Calculated properties

Task: estimate the r2SCAN result for CsRb2Au3 (P4/mmm).
Answer: mean Bader basin volume V_Bader of Cs 35.4 Å³, mean Bader basin volume V_Bader of Rb 27.1 Å³ and mean Bader basin volume V_Bader of Au 41.8 Å³

Q: What does r2SCAN give for MgNi2Al3 (P4/mmm)?
A: The mean Bader basin volume V_Bader of Mg is 6.7 Å³, the mean Bader basin volume V_Bader of Ni is 18.7 Å³ and the mean Bader basin volume V_Bader of Al is 13.3 Å³.

Task: estimate the r2SCAN result for Ag2MnPd3 (Cmmm, #65).
Answer: mean Bader basin volume V_Bader of Mn 11.1 Å³, mean Bader basin volume V_Bader of Pd 17.0 Å³ and mean Bader basin volume V_Bader of Ag 15.8 Å³

Q: What does r2SCAN give for AlCuPt (Fdd2, #43)?
A: The mean Bader basin volume V_Bader of Pt is 22.5 Å³, the mean Bader basin volume V_Bader of Cu is 12.5 Å³ and the mean Bader basin volume V_Bader of Al is 5.6 Å³.

Q: What does r2SCAN+U give for SrMo2(PO4)3 (P-1)?
A: The mean Bader basin volume V_Bader of Sr is 19.1 Å³, the mean Bader basin volume V_Bader of Mo is 11.7 Å³, the mean Bader basin volume V_Bader of P is 2.8 Å³ and the mean Bader basin volume V_Bader of O is 16.2 Å³.

Task: estimate the r2SCAN+rVV10 result for GeSe3TeZr (Cmc2_1, #36).
Answer: mean Bader basin volume V_Bader of Zr 13.6 Å³, mean Bader basin volume V_Bader of Ge 19.1 Å³, mean Bader basin volume V_Bader of Te 35.6 Å³ and mean Bader basin volume V_Bader of Se 31.1 Å³

Task: estimate the r2SCAN+rVV10 result for BeLa2Sb4 (P-4m2, #115).
Answer: mean Bader basin volume V_Bader of La 22.8 Å³, mean Bader basin volume V_Bader of Be 4.2 Å³ and mean Bader basin volume V_Bader of Sb 35.1 Å³

Task: estimate the r2SCAN result for ZrZn2 (P63/mmc).
Answer: mean Bader basin volume V_Bader of Zr 15.7 Å³ and mean Bader basin volume V_Bader of Zn 17.8 Å³

Q: What does r2SCAN give for CrGeNb (Pnma, #62)?
A: The mean Bader basin volume V_Bader of Nb is 15.7 Å³, the mean Bader basin volume V_Bader of Cr is 12.2 Å³ and the mean Bader basin volume V_Bader of Ge is 18.6 Å³.

Q: What does r2SCAN give for AuBaPZn2 (I4mm, #107)?
A: The mean Bader basin volume V_Bader of Ba is 24.7 Å³, the mean Bader basin volume V_Bader of Au is 26.1 Å³, the mean Bader basin volume V_Bader of Zn is 15.5 Å³ and the mean Bader basin volume V_Bader of P is 24.8 Å³.

Task: estimate the r2SCAN result for Dy5In4Ni2 (Pbam, #55).
Answer: mean Bader basin volume V_Bader of Dy 18.5 Å³, mean Bader basin volume V_Bader of Ni 20.6 Å³ and mean Bader basin volume V_Bader of In 29.9 Å³

Q: What does r2SCAN give for Al2Pt2Y (I4/mmm, #139)?
A: The mean Bader basin volume V_Bader of Y is 15.3 Å³, the mean Bader basin volume V_Bader of Pt is 32.1 Å³ and the mean Bader basin volume V_Bader of Al is 6.4 Å³.

Q: What does r2SCAN give for NpO7Pa2 (R-3m, #166)?
A: The mean Bader basin volume V_Bader of Pa is 15.2 Å³, the mean Bader basin volume V_Bader of Np is 15.5 Å³ and the mean Bader basin volume V_Bader of O is 12.8 Å³.

Task: estimate the r2SCAN result for CuZnGa (Pnma).
Answer: mean Bader basin volume V_Bader of Cu 13.3 Å³, mean Bader basin volume V_Bader of Zn 14.9 Å³ and mean Bader basin volume V_Bader of Ga 16.6 Å³

Q: What does r2SCAN give for VGa (P4/mmm)?
A: The mean Bader basin volume V_Bader of V is 12.0 Å³ and the mean Bader basin volume V_Bader of Ga is 16.7 Å³.

Q: What does r2SCAN give for CuMgPt2Ti2Zn2 (P-4m2, #115)?
A: The mean Bader basin volume V_Bader of Mg is 5.5 Å³, the mean Bader basin volume V_Bader of Ti is 10.4 Å³, the mean Bader basin volume V_Bader of Pt is 25.3 Å³, the mean Bader basin volume V_Bader of Cu is 13.5 Å³ and the mean Bader basin volume V_Bader of Zn is 13.6 Å³.

Task: estimate the r2SCAN+rVV10 result for Cs2TlSn2Br7 (I4/mmm).
Answer: mean Bader basin volume V_Bader of Cs 41.8 Å³, mean Bader basin volume V_Bader of Tl 38.8 Å³, mean Bader basin volume V_Bader of Sn 21.7 Å³ and mean Bader basin volume V_Bader of Br 41.6 Å³

Task: estimate the r2SCAN+U result for Ag3Cl2F6U (C2/m, #12).
Answer: mean Bader basin volume V_Bader of Ag 22.6 Å³, mean Bader basin volume V_Bader of U 15.5 Å³, mean Bader basin volume V_Bader of Cl 29.9 Å³ and mean Bader basin volume V_Bader of F 15.6 Å³

Task: estimate the r2SCAN+rVV10 result for At6Cs2LuNa (Fm-3m, #225).
Answer: mean Bader basin volume V_Bader of Cs 45.1 Å³, mean Bader basin volume V_Bader of Na 9.6 Å³, mean Bader basin volume V_Bader of Lu 15.8 Å³ and mean Bader basin volume V_Bader of At 59.0 Å³

Q: What does r2SCAN give for BiInPd5 (P4/mmm, #123)?
A: The mean Bader basin volume V_Bader of Pd is 17.8 Å³, the mean Bader basin volume V_Bader of In is 14.6 Å³ and the mean Bader basin volume V_Bader of Bi is 22.0 Å³.

Q: What does r2SCAN give for AuSTa5 (F-43m, #216)?
A: The mean Bader basin volume V_Bader of Ta is 16.5 Å³, the mean Bader basin volume V_Bader of Au is 22.8 Å³ and the mean Bader basin volume V_Bader of S is 18.4 Å³.

Q: What does r2SCAN give for Pt14VW (P4/mmm, #123)?
A: The mean Bader basin volume V_Bader of V is 8.9 Å³, the mean Bader basin volume V_Bader of W is 12.1 Å³ and the mean Bader basin volume V_Bader of Pt is 15.8 Å³.

Q: What does r2SCAN give for BaF5Ga (C2/c, #15)?
A: The mean Bader basin volume V_Bader of Ba is 25.1 Å³, the mean Bader basin volume V_Bader of Ga is 6.7 Å³ and the mean Bader basin volume V_Bader of F is 16.6 Å³.

Task: estimate the r2SCAN result for CNi3W3 (Fd-3m, #227).
Answer: mean Bader basin volume V_Bader of W 13.5 Å³, mean Bader basin volume V_Bader of Ni 10.9 Å³ and mean Bader basin volume V_Bader of C 10.0 Å³

Task: estimate the r2SCAN+rVV10 result for La6Sb15Zn (Imm2, #44).
Answer: mean Bader basin volume V_Bader of La 23.4 Å³, mean Bader basin volume V_Bader of Zn 16.2 Å³ and mean Bader basin volume V_Bader of Sb 33.4 Å³

Q: What does r2SCAN+rVV10 give for Br6IK2Na (P-1, #2)?
A: The mean Bader basin volume V_Bader of K is 22.7 Å³, the mean Bader basin volume V_Bader of Na is 10.2 Å³, the mean Bader basin volume V_Bader of I is 31.3 Å³ and the mean Bader basin volume V_Bader of Br is 39.6 Å³.

Q: What does r2SCAN give for Bi2Hf2Ti (Cmc2_1, #36)?
A: The mean Bader basin volume V_Bader of Hf is 18.8 Å³, the mean Bader basin volume V_Bader of Ti is 14.5 Å³ and the mean Bader basin volume V_Bader of Bi is 30.6 Å³.

Q: What does r2SCAN give for C2N7PtSr6 (P2_12_12, #18)?
A: The mean Bader basin volume V_Bader of Sr is 18.3 Å³, the mean Bader basin volume V_Bader of Pt is 29.0 Å³, the mean Bader basin volume V_Bader of C is 6.3 Å³ and the mean Bader basin volume V_Bader of N is 18.6 Å³.

Task: estimate the r2SCAN result for CaPt4B (P6/mmm).
Answer: mean Bader basin volume V_Bader of Ca 13.0 Å³, mean Bader basin volume V_Bader of Pt 19.5 Å³ and mean Bader basin volume V_Bader of B 6.1 Å³

Q: What does r2SCAN+rVV10 give for CmSI (R-3m)?
A: The average Bader volume of Cm is 20.4 Å³, the mean Bader basin volume V_Bader of S is 27.5 Å³ and the mean Bader basin volume V_Bader of I is 49.1 Å³.

Q: What does r2SCAN give for beta-HTa2?
A: The mean Bader basin volume V_Bader of Ta is 17.1 Å³ and the mean Bader basin volume V_Bader of H is 4.5 Å³.

Task: estimate the r2SCAN result for In4PtRhY2 (Amm2, #38).
Answer: mean Bader basin volume V_Bader of Y 16.7 Å³, mean Bader basin volume V_Bader of Rh 23.8 Å³, mean Bader basin volume V_Bader of Pt 26.6 Å³ and mean Bader basin volume V_Bader of In 22.8 Å³